Calculated properties

DFT (r2SCAN) gives Ca₂Ni₃PtSi₄ (space group P-4m2) a unit-cell volume of 154.2 Å³ and a number of atoms in the cell of 10.

AM05 predicts that LaYS₂ (space group R3m) has a unit-cell volume (hexagonal axes) of 272.3 Å³ and a number of formula units Z of 3.

r2SCAN+rVV10 gives BaB₂Se₆ (space group Cmce) a unit-cell volume of 892.8 Å³ and a number of atoms in the cell of 36.

DFT (PBEsol) predicts that InAlPAs (space group Pmm2) has a unit-cell volume of 95.95 Å³ and a number of formula units Z of 1.

DFT (PBEsol) predicts that tausonite (SrTiO₃) has a unit-cell volume of 59.13 Å³, a number of formula units Z of 1 and a volume per atom of 11.83 Å³.

DFT (r2SCAN) predicts that Ti₂HfCN₂ (space group I4/mmm) has a unit-cell volume of 126.7 Å³ and a number of atoms in the cell of 12.

MACE-MPA-0 (machine-learned potential) gives Ag₁₂Sn₂BiP (space group I4/mmm) a unit-cell volume (32 atoms) of 620.7 Å³.

hybrid DFT (HSE06) gives Ta₆WMo₅ (space group Immm) a unit-cell volume of 397.2 Å³ and a number of formula units Z of 2.

MACE-MPA-0 (a learned potential that was trained on PBE), at its own relaxed structure and not DFT's gives GdPd (space group Cmcm) a unit-cell volume (8 atoms) of 187.8 Å³.

PET-OMat-S (machine-learned potential) predicts that NdNiPdAl3 (space group P63/mmc) has a unit-cell volume of 210.3 Å³ and a number of formula units Z of 2.

r2SCAN+U predicts that K₂Sr₃Mn₂(P₂O₇)₃ (space group P2₁) has a unit-cell volume (Z = 2) of 962.2 Å³.

PET-OMAD-S (machine-learned potential) gives Sr₂Br₃Cl (space group P-4m2) a unit-cell volume (6 atoms) of 187.5 Å³.

DFT (PBEsol) predicts that MgZnSiAl₂ (space group I4mm) has a unit-cell volume of 175.8 Å³ and a number of formula units Z of 2.

PET-OMAD-S (machine-learned potential) gives CoNiB₂ (space group C2/m) a unit-cell volume of 123.2 Å³ and a number of formula units Z of 4.

DFT (PBEsol) predicts that InGaAlP₃ (space group Pmm2) has a unit-cell volume (12 atoms) of 262.4 Å³.

DFT (r2SCAN) predicts that CdHg3SeS2Te (space group Cm) has a unit-cell volume (16 atoms) of 463.8 Å³ and a volume per atom of 28.99 Å³.

DFT (r2SCAN) predicts that W has a unit-cell volume (2 atoms) of 31.81 Å³ and a volume per atom of 15.90 Å³.

AM05 gives Cs₂GeCl₅I (space group I4mm) a unit-cell volume of 606.2 Å³, a number of formula units Z of 2 and a volume per atom of 33.68 Å³.

DFT (PBEsol) gives K₅HF₄ (space group R-3m) a unit-cell volume (hexagonal axes) of 576.2 Å³, a number of formula units Z of 3 and a volume per atom of 19.21 Å³.

hybrid DFT (HSE06) predicts that MoVAl₆ (space group P4/mmm) has a unit-cell volume of 116.7 Å³ and a number of formula units Z of 1.

PET-OMat-S (machine-learned potential) gives RhPt2Zn3 (space group P4/mmm) a unit-cell volume of 85.75 Å³, a number of formula units Z of 1 and a volume per atom of 14.29 Å³.

rVV10 predicts that NiSO₄ (space group Cmcm) has a unit-cell volume (Z = 4) of 262.3 Å³ and a volume per atom of 10.93 Å³.

MACE-MPA-0 (machine-learned potential) gives HfGaSe (space group P4/nmm) a unit-cell volume of 114.3 Å³, a number of formula units Z of 2 and a volume per atom of 19.05 Å³.

MACE-MPA-0 (machine-learned potential) gives CaMgPH (space group P63mc) a unit-cell volume of 148.4 Å³ and a number of atoms in the cell of 8.

DFT (r2SCAN) gives A-type Lu2O3 (space group P-3m1) a unit-cell volume (Z = 1) of 63.39 Å³ and a volume per atom of 12.68 Å³.

CHGNet 0.3.0 (machine-learned potential) predicts that ScBAs₂ (space group Amm2) has a unit-cell volume of 613.4 Å³, a number of formula units Z of 8 and a volume per atom of 19.17 Å³.

HSE06+D3 predicts that Al₂TeSe (space group P6₃mc) has a unit-cell volume (8 atoms) of 228.0 Å³.

r2SCAN+U predicts that Mg₄Fe₈SiO₄(SO₄)₇F₈ (space group P1) has a unit-cell volume (Z = 1) of 722.4 Å³ and a volume per atom of 12.04 Å³.

DFT (LDA) predicts that CsRbSnI₆ (space group F-43m) has a unit-cell volume of 1452 Å³, a number of formula units Z of 4 and a volume per atom of 40.33 Å³.

DFT (r2SCAN) predicts that CdBiAsO5 (space group P-1) has a unit-cell volume (Z = 2) of 233.4 Å³.

DFT (r2SCAN) gives VCuSn₂ (space group P4/nmm) a unit-cell volume (Z = 2) of 149.0 Å³.

r2SCAN+rVV10 predicts that Cu2Sb-type Mn₂Sb has a unit-cell volume (Z = 2) of 109.7 Å³.